DFT results

At the r²SCAN+rVV10 level, BaPdAl intermetallic (space group P4/nmm) shows a ΔE_f of -0.6 eV per atom.

At the r²SCAN+rVV10 level, K2SrNpCl8 (space group P2/m) shows a calculated smallest direct gap of 1.13 eV and a bandgap calculated with spin–orbit coupling (SOC) of 1.03 eV.